Computed values

Compound  Space group  System  Theory  Remark  Result
Li8Ba3Ca3Si4N12  P2  -  r2SCAN meta-GGA  -  magnetic moment per atom 0.00 Bohr magnetons per atom
Sr₅Sn₂Bi₆  Pbam, no. 55  -  r²SCAN+rVV10  -  total DOS at the Fermi energy calculated with SOC 0.11 per eV per atom
MgZr2N  C2/m  -  HSE06 hybrid DFT  doubtful  DOS within ~0.4 eV of E_F 0.434 states/eV per atom
MgSn₂O₅  Cmcm, no. 63  native magnesium interstitial (Mgᵢ), growth conditions most conducive to defect formation  r²SCAN with HSE06 band edges  further charges may be stable  defect formation energy at the valence band maximum (q = +2) -5.15 eV; defect formation energy at the valence band maximum (q = +1) -1.74 eV; defect formation energy at the valence band maximum (q = 0) 1.81 eV
CuP₃O₈  C2/m, no. 12  hole transport  r²SCAN with spin–orbit coupling  The holes are so heavy that they may hop rather than move in bands, which the calculation assumes  300 K Seebeck coefficient when doped to 1e+18 carriers per cubic centimeter 806 μV K⁻¹; 300 K Seebeck coefficient when doped to 1e+19 carriers per cubic centimeter 607 μV K⁻¹; 300 K Seebeck coefficient when doped to 1e+20 carriers per cubic centimeter 408 μV K⁻¹; 300 K Seebeck coefficient when doped to 1e+21 carriers per cubic centimeter 206 μV K⁻¹
K₂AgLiTeSe  I2₁2₁2₁, no. 24  -  DFT (PBEsol)  -  Debye temperature from elastic constants 203.6 K
zinc manganite  I4₁/amd, no. 141  -  r²SCAN+U  -  magnetic moment per atom 0.00 Bohr magnetons per atom
baddeleyite-type hafnium oxide  -  niobium–vacancy defect pair (Nb_Hf–Vac_Hf)  r2SCAN meta-GGA  Nb_Hf–v_Hf can rearrange into a lower defect  lowest energy found at a separation of 4.54 Å relative to the nearest-neighbor pair (charge state -3) 0.75 eV
CdIn₂SiAsP₃  Cm, no. 8  -  mBEEF  doubtful: it includes the strain energy of another functional's geometry  E_form -0.27 eV per atom
Cs₃PdS₂  R3̄c, no. 167  -  HSE06 hybrid DFT  -  computed E_g^dir 1.21 eV
IGZO  P2/m, no. 10  nitrogen–vacancy defect pair (N_O–Vac_Ga), ordered alloy  PBE0  the host may rearrange around N_O–v_Ga(+4); N_O–v_Ga(+4) may not be converged; N_O(+4) may not be converged; the host may rearrange around v_Ga(0); v_Ga can rearrange into a lower defect  pair binding energy (positive means attraction) for N_O (q = +4) + Vac_Ga (q = 0) ⇌ (N_O-Vac_Ga) (q = +4) 5.72 eV
Nb₃B₂  P4/mbm, no. 127  (301) face  r2SCAN meta-GGA  -  γ_surf 3.22 J m⁻²
GeSiO₄  Cmmm, no. 65  -  r2SCAN meta-GGA  -  density ρ 5.35 g cm⁻³; formation energy with respect to competing phases 95 meV/atom; cohesive energy 5.64 eV per atom
Ti₄MoN₄  I4/m, no. 87  (100) face, 9.9 Å thick  r²SCAN+SOC  -  vacuum work function 2.95 eV
Fm-3m LaMg3(111) on R-3c Al2O3(01-12)  -  -  r²SCAN+rVV10  this method failed a lab check: work of separation  work of separation (WoS) 1.67 J m⁻²
HfS₂/WS₂ bilayer  -  -  r²SCAN+rVV10 with HSE06 band edges  this method failed a lab check: barrier for holes  E_v(WS₂) - E_v(HfS₂) 1.019 eV
tetragonal lead titanate  P4mm, no. 99  oxygen vacancy defect (Vac_O), 1b lattice site, (x, y, z) = (0.5, 0.5, 0.84), growth limit where this defect forms most easily  r²SCAN with HSE06 band edges  further charges may be stable  defect formation energy E^f for a mid-gap Fermi level 0.93 eV
Ag₂BiGaS₄  I4̄, no. 82  -  HSE06 hybrid DFT  -  E_form -0.40 eV per atom
Ca₂AuMg  P4/mmm, no. 123  -  OFR2  -  E_form -0.35 eV per atom
Zn₃PBr₂F  Pm, no. 6  -  r²SCAN+rVV10  -  phosphorus electric field gradient (V_zz) 1.27 ×10²¹ V/m²; EFG asymmetry parameter η at the P site 0.98; fluorine electric field gradient (V_zz) 10.7 ×10²¹ V/m²; EFG asymmetry parameter η at the F site 0.33
NdMg₁₂  I4/mmm, no. 139  -  r2SCAN meta-GGA  -  density of states at the Fermi energy 0.36 per eV per atom
manganese dicyanamide  P4₂/mnm, no. 136  -  r2SCAN meta-GGA  -  mean on-site force constant Φ_ii of Mn 116 N/m; mean on-site force constant Φ_ii of C 942 N/m; mean on-site force constant Φ_ii of N 628 N/m
Mg₃WN₄  Pmn2₁, no. 31  tungsten vacancy defect (Vac_W)  r²SCAN with HSE06 band edges  further charges may be stable  ε(4-/5-) − E_v 4.50 eV; E_c − ε(4-/5-) 0.33 eV
NiCuBi₂  P3̄m1, no. 164  -  r2SCAN meta-GGA  -  400–700 nm absorption cross section per volume of a sphere in water in the small-particle limit 13 μm²/μm³; 700–1350 nm absorption cross section per volume of a sphere in water in the small-particle limit 3.0 μm²/μm³